First-principles data

crystal	space group	theory	log-log slope of magnetic moment versus volume	modulus of hydrostatic compression [GPa]
rhombohedral Ag7MgF12	R-3	r2SCAN	0.08	22.2